Computed values

Within GGA-PBEsol, Pb4CdTe5 in I4/mmm (-1% biaxial strain in the (001) plane) is found to have a volume per atom of 31.6 Å3/atom.
Ca₂CuZn₃Al₄ intermetallic in P-4m2 was studied in r²SCAN, where its Fermi-level density of states equals 0.35 per eV per atom.
the uranium titanium bromide UTiBr₆ in C2/m was studied in r²SCAN+U+rVV10, where its average Bader charge of U equals 2.17 e, its average Bader charge of Ti equals 1.58 e and its average Bader charge of Br equals -0.63 e.
Within r²SCAN with spin–orbit coupling, C₂₄H₂₄N₁₀O₈Zn in P-1 is found to have a spin-orbit-induced spin splitting in the valence band of 0.00 meV, a spin-splitting coefficient α_VB of 0.00 eV Å, a CB spin splitting of 0.00 meV and a spin-splitting coefficient α_CB of 0.00 eV Å.
ordered In₀.₂Al₀.₈P₀.₈Sb₀.₂ in R3m (biaxially strained by +2% in the (0001) plane) was studied in r²SCAN-L, where its electron band mass equals 0.39 m0.
W on Si's site in amorphous SiO2 was studied in HSE (remark: this method missed its lab check; a learned potential made the glass; HSE06 spreads holes too much in silica), where its spread (1σ) across sites of the vertical defect level above E_v for charge +2 to +1 equals 0.48 eV, its spread (1σ) across sites of the vertical defect level above E_v for charge +1 to +2 equals 0.56 eV, its spread (1σ) across sites of the vertical defect level above E_v for charge +1 to 0 equals 0.44 eV, its spread (1σ) across sites of the vertical defect level above E_v for charge 0 to +1 equals 0.28 eV and its spread (1σ) across sites of the vertical defect level above E_v for charge -1 to 0 equals 0.62 eV.
ZrCo₂Pd intermetallic in P4/mmm was studied in r²SCAN with spin–orbit coupling, where its orbital moment of Co for c-axis magnetisation equals 0.068 μB, its orbital moment of Pd for c-axis magnetisation equals 0.002 μB, its orbital magnetic moment of cobalt with spins along the a axis equals 0.056 μB and its orbital magnetic moment of palladium with spins along the a axis equals 0.005 μB.
Within GGA-PBEsol, the (010) surface of Y2Rh2Zn in C2/c (8.0 Å film) is found to have a workfunction of 3.44 eV.
the copper silicide Cu₇Si₂ in P-3m1 was studied in r²SCAN, where its Cu–Si nearest-neighbor distance equals 2.40 Å and its Cu–Cu nearest-neighbor distance equals 2.42 Å.
orthorhombic perovskite lead zirconate in Pbam was studied in r²SCAN with HSE06 band edges, where its p-type limit of E_F − E_V equals 0.75 eV.
Within r²SCAN, MnCu₃ intermetallic in Pm-3m is found to have an unscreened Drude plasma frequency ħω_p of 5.89 eV, a first (lowest) plasmon energy of 10.99 eV, a solar absorptance of an opaque sample of 33 %, a VLT (10 nm film) of 24 % and an average interband contribution to Im(ε) in the 800–2500 nm range of 28.
the lead aluminum uranium sulfide Pb₂AlUS₆ in P2₁/c was studied in r²SCAN, where its magnitude of m_s(U) with SOC equals 1.08 μB.